DFT results

1. GeNb3O6 [P6_3/mcm, no. 193]: r2SCAN meta-GGA L* 61, CIELAB red-green coordinate a* 0.00, b* -7, C*_ab 7
2. Rh2Fe [P-3m1, no. 164]: r2SCAN meta-GGA L* 88, CIELAB red-green coordinate a* 1, b* -1, C*_ab 1